First-principles data

We ran r²SCAN+rVV10 on Ba4SbAsO [#107] and found that its energy above hull is 0.0 meV/atom, its cohesive energy is 4.33 eV/atom, its density is 5.24 g/cm³ and its formation energy with spin-orbit coupling is -1.816 eV/atom.
When Rb2Eu(CO3)2 [R-3m] is calculated with r²SCAN, the energy above hull is 4 meV/atom, the cohesive energy is 5.38 eV/atom and the density is 4.24 g/cm³.
We ran r²SCAN+rVV10 on C12H11BrO4 [P-1] and found that its energy above hull is 271 meV/atom, its cohesive energy is 4.93 eV/atom and its density is 1.85 g/cm³.
When CsGd2CuTe4 [C2/m] is calculated with r²SCAN+rVV10, the energy above hull is 0.0 meV/atom, the cohesive energy is 4.30 eV/atom, the density is 6.19 g/cm³ and the formation energy with spin-orbit coupling is -1.354 eV/atom.